First-principles data

formula & space group & functional & (ρλ)_max (worst transport axis) [×10⁻¹⁶ Ω m²] \\
\hline
Hf$_2$Ga$_2$Al & Fdd2 & r2SCAN meta-GGA & 22.3 \\